Task: estimate the ensemble Monte Carlo (on r²SCAN's valleys corrected by HSE06) result for chalcopyrite ZnGeAs2.
Answer: (v_peak − vd(2E_peak))/v_peak for electrons 29 %, peak electron drift velocity 1.48 10⁷ cm/s, applied field needed to bring electrons to 90% of their highest drift velocity 1.2 kV/cm, electron mobility parallel to the electric field (Monte Carlo) 16000 cm²/Vs, field strength at which the electron drift velocity vd peaks 1.7 kV/cm and average carrier energy for electrons under a 100 kV/cm applied field 0.521 eV